Calculated properties

r2SCAN+rVV10 with HSE06 band edges gives a substitutional Nb impurity at the Mo site (Nb_Mo) in molybdenum sulfide selenide in P6̄m2, hexagonal (Wyckoff site 1a, (x, y, z) = (0, 0, 0), atomic chemical potentials minimizing the defect formation energy) (remark: further charges may be stable) a formation energy in the 0 charge state with the Fermi level at the valence band maximum of 0.06 eV and a formation energy in the -1 charge state with the Fermi level at the valence band maximum of 0.14 eV.
r2SCAN with HSE06 band edges predicts that Si on Mg's site in Cu2MgSiS4 in Pmn21 (in the growth that favours it most) (remark: further charges may be stable) has a formation energy in the +2 charge state with the Fermi level at the valence band maximum of 0.55 eV, a formation energy in the +1 charge state with the Fermi level at the valence band maximum of 1.49 eV, a formation energy in the 0 charge state with the Fermi level at the valence band maximum of 2.56 eV, a formation energy in the -1 charge state with the Fermi level at the valence band maximum of 5.11 eV and a formation energy in the -2 charge state with the Fermi level at the valence band maximum of 7.65 eV.
r2SCAN+rVV10 with HSE06 band edges predicts that a substitutional N impurity at the Te site (N_Te) in Cu₂CdGeTe₂Se₂ in C2, monoclinic (in the growth regime where the defect forms most readily) has a formation energy in the 0 charge state with the Fermi level at the valence band maximum of 3.06 eV and a formation energy in the -1 charge state with the Fermi level at the valence band maximum of 3.09 eV.
r2SCAN with HSE06 band edges gives a substitutional Cl impurity at the Se site (Cl_Se) in lanthanum fluoride selenide in P6₃/mmc, hexagonal (in the growth regime where the defect forms most readily) (remark: further charges may be stable) a formation energy in the +1 charge state with the Fermi level at the valence band maximum of -2.32 eV.
r2SCAN with HSE06 band edges predicts that H at an interstitial site (Hᵢ) in fluoborite (Mg₃(BO₃)F₃) (in the growth regime where the defect forms most readily) has a formation energy in the +1 charge state with the Fermi level at the valence band maximum of -1.61 eV and a formation energy in the -1 charge state with the Fermi level at the valence band maximum of 6.72 eV.
r2SCAN+rVV10 with HSE06 band edges predicts that a Te-on-Al antisite defect (Te_Al) in Al₂TeSe₂ in I4₁md, tetragonal (in the growth regime where the defect forms most readily) (remark: further charges may be stable) has a formation energy in the +3 charge state with the Fermi level at the valence band maximum of 1.39 eV, a formation energy in the +2 charge state with the Fermi level at the valence band maximum of 1.31 eV, a formation energy in the +1 charge state with the Fermi level at the valence band maximum of 1.17 eV, a formation energy in the 0 charge state with the Fermi level at the valence band maximum of 1.87 eV, a formation energy in the -1 charge state with the Fermi level at the valence band maximum of 3.23 eV and a formation energy in the -2 charge state with the Fermi level at the valence band maximum of 5.28 eV.
r2SCAN with HSE06 band edges predicts that a substitutional F impurity at the S site (F_S) in Y₃CuSiS₇ in P6₃, hexagonal (6c site (0.11, 0.58, 0.74), most favorable growth conditions for this defect) has a formation energy in the +1 charge state with the Fermi level at the valence band maximum of -0.37 eV and a formation energy in the -1 charge state with the Fermi level at the valence band maximum of 3.90 eV.
r2SCAN with HSE06 band edges gives a S-on-Zn antisite defect (S_Zn) in Zn₄Se₃S in R3m, rhombohedral (Wyckoff site 3a, (x, y, z) = (0, 0, 0), atomic chemical potentials minimizing the defect formation energy) a formation energy in the +2 charge state with the Fermi level at the valence band maximum of 2.15 eV, a formation energy in the +1 charge state with the Fermi level at the valence band maximum of 2.14 eV, a formation energy in the 0 charge state with the Fermi level at the valence band maximum of 2.52 eV, a formation energy in the -1 charge state with the Fermi level at the valence band maximum of 4.24 eV and a formation energy in the -2 charge state with the Fermi level at the valence band maximum of 5.39 eV.
r2SCAN with HSE06 band edges gives Se on S's site in Cu3PSe3S in Cm (in the growth that favours it most) a formation energy in the 0 charge state with the Fermi level at the valence band maximum of -0.04 eV.
r2SCAN with HSE06 band edges predicts that a substitutional Y impurity at the Ca site (Y_Ca) in dicalcium germanide in Pnma, orthorhombic (4c site (0.15, 0.25, 0.58), most favorable growth conditions for this defect) has a formation energy in the +1 charge state with the Fermi level at the valence band maximum of -0.35 eV and a formation energy in the 0 charge state with the Fermi level at the valence band maximum of 0.38 eV.
r2SCAN with HSE06 band edges gives the F self-interstitial (Fᵢ) in lithium hexafluoroantimonate in R3̄, rhombohedral (in the growth regime where the defect forms most readily) a formation energy in the 0 charge state with the Fermi level at the valence band maximum of 2.60 eV and a formation energy in the -1 charge state with the Fermi level at the valence band maximum of 6.17 eV.
r2SCAN with HSE06 band edges predicts that N on O's site in Pb4ZrTi3O12 in I4mm (site 8d at 0.25 0 0.82, in the growth that favours it most) has a formation energy in the +1 charge state with the Fermi level at the valence band maximum of 2.82 eV, a formation energy in the 0 charge state with the Fermi level at the valence band maximum of 3.46 eV and a formation energy in the -1 charge state with the Fermi level at the valence band maximum of 4.18 eV.
r2SCAN with HSE06 band edges gives a Rh-on-Na antisite defect (Rh_Na) in O3-NaRhO₂ (in the growth regime where the defect forms most readily) (remark: further charges may be stable) a formation energy in the 0 charge state with the Fermi level at the valence band maximum of 2.35 eV.
r2SCAN with HSE06 band edges predicts that a substitutional N impurity at the O site (N_O) in gallium aluminum oxide Ga₇AlO₁₂ in P1̄, triclinic (most favourable growth environment for this defect, position 2i, (x, y, z) = (0.29, 0.06, 0.28)) has a formation energy in the +1 charge state with the Fermi level at the valence band maximum of 1.77 eV, a formation energy in the 0 charge state with the Fermi level at the valence band maximum of 2.93 eV and a formation energy in the -1 charge state with the Fermi level at the valence band maximum of 4.79 eV.
r2SCAN with HSE06 band edges predicts that a substitutional Dy impurity at the Zr site (Dy_Zr) in zirconium dioxide in Pca2₁, orthorhombic (in the growth regime where the defect forms most readily) has a formation energy in the +1 charge state with the Fermi level at the valence band maximum of 1.21 eV, a formation energy in the 0 charge state with the Fermi level at the valence band maximum of 1.89 eV and a formation energy in the -1 charge state with the Fermi level at the valence band maximum of 2.62 eV.
r2SCAN with HSE06 band edges gives Ru vacancy in RuP3 in P-1 (site 2i at 0.27 0.07 0.63, in the growth that favours it most) (remark: further charges may be stable) a formation energy in the -1 charge state with the Fermi level at the valence band maximum of 4.44 eV, a formation energy in the -2 charge state with the Fermi level at the valence band maximum of 5.97 eV, a formation energy in the -3 charge state with the Fermi level at the valence band maximum of 8.09 eV and a formation energy in the -4 charge state with the Fermi level at the valence band maximum of 10.51 eV.
r2SCAN with HSE06 band edges gives a vacancy on the Al sublattice (V_Al) in gallium aluminum oxide GaAl₇O₁₂ in R3̄, rhombohedral (18f site at (0.0, 0.5, 0.15), most favorable growth conditions for the defect) a formation energy in the +1 charge state with the Fermi level at the valence band maximum of 5.16 eV, a formation energy in the -2 charge state with the Fermi level at the valence band maximum of 9.48 eV and a formation energy in the -3 charge state with the Fermi level at the valence band maximum of 12.82 eV.
r2SCAN with HSE06 band edges predicts that a substitutional C impurity at the N site (C_N) in lithium barium rhenium nitride LiBa₂ReN₄ in P2₁/m, monoclinic (2e site at (0.38, 0.25, 0.63), most favorable growth conditions for the defect) has a formation energy in the 0 charge state with the Fermi level at the valence band maximum of 1.85 eV and a formation energy in the -1 charge state with the Fermi level at the valence band maximum of 3.15 eV.
r2SCAN+rVV10 with HSE06 band edges predicts that a substitutional Sn impurity at the As site (Sn_As) in Ge₂SiAs₃ in C2/m, monoclinic (most favourable growth environment for this defect, position 4i, (x, y, z) = (0.34, 0, 0.95)) has a formation energy in the 0 charge state with the Fermi level at the valence band maximum of 1.22 eV and a formation energy in the -1 charge state with the Fermi level at the valence band maximum of 1.25 eV.
r2SCAN with HSE06 band edges gives Mo at an interstitial site (Moᵢ) in alpha-aluminum oxide (in the growth regime where the defect forms most readily) a formation energy in the +1 charge state with the Fermi level at the valence band maximum of 6.05 eV, a formation energy in the 0 charge state with the Fermi level at the valence band maximum of 12.13 eV and a formation energy in the -2 charge state with the Fermi level at the valence band maximum of 27.16 eV.
r2SCAN with HSE06 band edges gives a vacancy on the S sublattice (V_S) in copper thiophosphate in Pmn2₁, orthorhombic (Wyckoff site 4b, x = 0.24, y = 0.67, z = 0.62, growth conditions minimizing the defect formation energy) (remark: further charges may be stable) a formation energy in the 0 charge state with the Fermi level at the valence band maximum of 1.25 eV.
r2SCAN with HSE06 band edges gives N on O's site in Bi10O12(SeO4)3 in C2 (site 4c at 0.17 0.74 0.97, in equilibrium with the phases into which the crystal would decompose) a formation energy in the +1 charge state with the Fermi level at the valence band maximum of 3.61 eV, a formation energy in the 0 charge state with the Fermi level at the valence band maximum of 4.71 eV and a formation energy in the -1 charge state with the Fermi level at the valence band maximum of 5.95 eV.
r2SCAN with HSE06 band edges predicts that O on N's site in γ-Si3N4 in Fd-3m (in the growth that favours it most) has a formation energy in the +1 charge state with the Fermi level at the valence band maximum of -1.37 eV and a formation energy in the -1 charge state with the Fermi level at the valence band maximum of 7.61 eV.
r2SCAN with HSE06 band edges gives interstitial Li in Mo2O4(P2O7) in Pnma (in the growth that favours it most) (remark: further charges may be stable) a formation energy in the +1 charge state with the Fermi level at the valence band maximum of -2.23 eV and a formation energy in the 0 charge state with the Fermi level at the valence band maximum of 0.78 eV.
r2SCAN+rVV10 with HSE06 band edges predicts that a substitutional Al impurity at the As site (Al_As) in arsenic selenide in P1̄, triclinic (most favourable growth environment for this defect, position 2i, (x, y, z) = (0.39, 0.69, 0.67)) (remark: further charges may be stable) has a formation energy in the 0 charge state with the Fermi level at the valence band maximum of 1.41 eV, a formation energy in the -1 charge state with the Fermi level at the valence band maximum of 2.46 eV and a formation energy in the -2 charge state with the Fermi level at the valence band maximum of 3.96 eV.
r2SCAN+rVV10 with HSE06 band edges predicts that a vacancy on the Te sublattice (V_Te) in magnesium zinc telluride MgZnTe₂ in I4̄2d, tetragonal (in the growth regime where the defect forms most readily) (remark: further charges may be stable) has a formation energy in the +2 charge state with the Fermi level at the valence band maximum of 0.19 eV, a formation energy in the +1 charge state with the Fermi level at the valence band maximum of 1.56 eV, a formation energy in the 0 charge state with the Fermi level at the valence band maximum of 2.79 eV, a formation energy in the -1 charge state with the Fermi level at the valence band maximum of 4.81 eV, a formation energy in the -2 charge state with the Fermi level at the valence band maximum of 6.89 eV and a formation energy in the -3 charge state with the Fermi level at the valence band maximum of 10.17 eV.
r2SCAN with HSE06 band edges predicts that a vacancy on the P sublattice (V_P) in pyrite platinum diphosphide (in the growth regime where the defect forms most readily) has a formation energy in the +2 charge state with the Fermi level at the valence band maximum of 2.83 eV, a formation energy in the +1 charge state with the Fermi level at the valence band maximum of 2.34 eV, a formation energy in the 0 charge state with the Fermi level at the valence band maximum of 2.90 eV, a formation energy in the -1 charge state with the Fermi level at the valence band maximum of 3.78 eV, a formation energy in the -2 charge state with the Fermi level at the valence band maximum of 4.97 eV and a formation energy in the -3 charge state with the Fermi level at the valence band maximum of 6.41 eV.
r2SCAN with HSE06 band edges gives F vacancy in SrCuSF in P4/nmm (in the growth that favours it most) a formation energy in the +1 charge state with the Fermi level at the valence band maximum of 0.48 eV, a formation energy in the 0 charge state with the Fermi level at the valence band maximum of 2.51 eV and a formation energy in the -1 charge state with the Fermi level at the valence band maximum of 5.87 eV.
r2SCAN with HSE06 band edges gives a substitutional F impurity at the O site (F_O) in lithium indium molybdenum oxide LiInMo₃O₈ in P3m1, trigonal (3d position, fractional coordinates 0.16, 0.84, 0.78, optimal growth conditions for forming this defect) (remark: further charges may be stable) a formation energy in the +1 charge state with the Fermi level at the valence band maximum of -1.03 eV.
r2SCAN+rVV10 with HSE06 band edges predicts that Al on Sn's site in BaZnSnS4 in Fdd2 (site 16b at 0.07 0.38 0.29, in the growth that favours it most) (remark: further charges may be stable) has a formation energy in the +1 charge state with the Fermi level at the valence band maximum of 0.56 eV and a formation energy in the -1 charge state with the Fermi level at the valence band maximum of 2.02 eV.
r2SCAN with HSE06 band edges gives a substitutional Cl impurity at the O site (Cl_O) in barytocalcite barium calcium carbonate (2e site at (0.64, 0.25, 0.51), most favorable growth conditions for the defect) (remark: further charges may be stable) a formation energy in the +1 charge state with the Fermi level at the valence band maximum of -0.11 eV, a formation energy in the 0 charge state with the Fermi level at the valence band maximum of 3.22 eV and a formation energy in the -1 charge state with the Fermi level at the valence band maximum of 6.80 eV.
r2SCAN with HSE06 band edges predicts that a substitutional Li impurity at the Zn site (Li_Zn) in YZnAsO in P4/nmm, tetragonal (in the growth regime where the defect forms most readily) has a formation energy in the 0 charge state with the Fermi level at the valence band maximum of 0.50 eV and a formation energy in the -1 charge state with the Fermi level at the valence band maximum of 0.51 eV.